Simulation summary

Compound & Symmetry & System & Method & Remark & Result \\
\hline
Fe$_3$GaMn & P2$_1$/m & - & r2SCAN meta-GGA & - & on-site magnetic moment m_Mn 3.38 μ_B; on-site magnetic moment m_Ga -0.12 μ_B \\
C$_7$H$_6$O$_5$ & P2$_1$/c & - & r²SCAN+rVV10 & - & ⟨V$_{Bader}$⟩(C) 8.4 Å³; ⟨V$_{Bader}$⟩(H) 3.2 Å³; ⟨V$_{Bader}$⟩(O) 15.7 Å³ \\
K$_2$SSb$_2$Sc$_2$ & I4/mmm & - & r²SCAN+rVV10 & - & DOS at E$_F$ 0.18 per eV per atom \\
Ca4SmO(BO3)3 & Cm & - & r2SCAN meta-GGA & signs depend on the cell's orientation & piezoelectric coefficient d$_{31}$ 3.1 pC/N; piezoelectric coefficient d$_{32}$ 3.2 pC/N; piezoelectric coefficient d$_{33}$ -3.8 pC/N; piezoelectric coefficient d$_{35}$ -0.7 pC/N \\
K$_2$PbSe$_4$Zn$_2$ & C2/m & - & r²SCAN+rVV10 & - & effective mass of electrons at an angle of 8° to the crystallographic a axis 0.22 mₑ; electron effective mass m$_e$* along the b direction 0.56 mₑ; electron effective mass along a direction 8° from the reciprocal axis c* 2.1 mₑ \\
AuCu$_3$Ge$_4$Sr$_2$ & P$\bar{4}$m2 & - & r2SCAN meta-GGA & metallic, and in good metals electrons carry most of the heat & ratio of bulk modulus to shear modulus 2.23; compressional wave velocity 4.16 km/s; transverse wave speed c$_T$ 2.20 km/s; average elastic wave velocity v$_m$ 2.46 km/s; T$_D$ 274 K; theoretical minimum κ$_L$ 0.67 W/(m K) \\
CeCuSn & P6$_3$/mmc & - & r2SCAN meta-GGA & - & N(E$_F$) including spin-orbit coupling 0.16 per eV per atom \\
Hf$_{0.5}$Zr$_{0.27}$Si$_{0.23}$O$_2$ glass & - & - & r²SCAN+rVV10 & a learned potential made the glass & mass density (ρ) 6.697 g cm⁻³; E 122.290 GPa; average cation coordination number 5.821; average bond length 2.035 Å; formation energy E$_f$ -3.506 eV atom⁻¹ \\
HSeZn & C2/m & - & r²SCAN+rVV10 & - & formation energy -0.4 eV atom⁻¹ \\
quartz (silicon(IV) oxide) & P3$_2$21 & H$_{\mathrm{i}}$-v$_{\mathrm{Si}}$ pair & HSE06 hybrid DFT & v_Si–H_i(-1) may not be converged & E$_{bind}$ for E$_F$ at midgap (energy cost of separating the pair) 3.88 eV \\
P$_2$S$_6$TlY & P2$_1$ & - & r2SCAN meta-GGA & - & stiffness matrix element C$_{46}$ 1.0 GPa \\
Ag$_3$AuF$_{12}$ & P$\bar{1}$ & (001)-oriented surface, a half layer of F termination above F and F & r2SCAN meta-GGA & - & work function 8.9 eV \\
CoGa$_3$Mg$_2$Rh & Cm & (1,1) superlattice & MS-PBEl & doubtful: it includes the strain energy of another functional's geometry & formation energy -0.4 eV atom⁻¹ \\
O$_6$RhSbSr & P312 & - & r2SCAN meta-GGA & - & shortest Rh–O distance 1.96 Å; shortest Sb–O distance 1.99 Å; shortest Sr–O distance 2.54 Å \\
film of cubic BaSnO$_3$(110) on cubic GaAs(110) & - & - & r²SCAN+rVV10 & - & work of separation per unit area 1.40 J/m^2; d$_{min}$ (film–substrate) 1.94 Å; interfacial dipole energy -0.817 eV \\
Br$_2$FSnTl & P2$_1$/m & - & r²SCAN+rVV10 & - & number of electrons in occupied 5p states per Sn atom 1.2; normalized first moment of the occupied Sn 5p projected density of states about the VBM -3.15 eV; number of electrons in occupied 4p states per Br atom 5.3; normalized first moment of the occupied Br 4p projected density of states about the VBM -2.05 eV; number of electrons in occupied 2p states per F atom 5.6; normalized first moment of the occupied F 2p projected density of states about the VBM -4.30 eV \\